Simulation summary

1. AlB2-type TiB2 [P6/mmm]: PBEsol+DMFT largest paramagnetic-state d-shell local moment at long times 0.055 Bohr magnetons, maximum equal-time d-shell moment 1.551 Bohr magnetons, ratio of the quasiparticle effective mass to the band mass 1.084
2. BaInGaF6 [P3m1]: r²SCAN (remark: signs depend on the cell's orientation) piezoelectric coefficient d<sub>15</sub> 1.2 pC/N, piezoelectric coefficient d<sub>22</sub> -23.2 pC/N, piezoelectric coefficient d<sub>31</sub> 0.8 pC/N, piezoelectric coefficient d<sub>33</sub> 27.6 pC/N
3. La<sub>2</sub>CdO<sub>2</sub>S<sub>2</sub> [P4<sub>2</sub>/nmc, no. 137]: r²SCAN formation energy from the elements -2.68 eV atom⁻¹
4. YbMgCdP<sub>2</sub> [P3m1, no. 156]: r²SCAN electron effective mass m* 0.32 m0
5. Fm-3m RbI(100) on Cmce Bi<sub>2</sub>TeO<sub>6</sub>(010): r²SCAN+rVV10 separation work 0.608 J/m², minimum distance across the interface d<sub>min</sub> 2.73 Å, interface dipole barrier -1.50 eV
6. ZnGa<sub>2</sub>Se<sub>2</sub> [R-3m, no. 166]: GGA-PBEsol (remark: doubtful) lowest optical-branch frequency at the BZ center (negative for an imaginary mode) 15.96 cm-1, relative permittivity ε<sub>r</sub> (electronic contribution, averaged over directions) 11.15, long-wavelength refractive index n<sub>∞</sub> averaged over polarisation directions 3.339
7. LiSi<sub>2</sub>As<sub>3</sub> [Cc, no. 9]: r²SCAN+rVV10 calculated smallest direct gap 1.06 eV
8. I4/mmm Sr<sub>2</sub>TiO<sub>4</sub>(001) on P4<sub>2</sub>/mnm SnO<sub>2</sub>(100): r²SCAN+rVV10 separation work 0.941 J/m², minimum distance across the interface d<sub>min</sub> 1.94 Å, interface dipole barrier -2.43 eV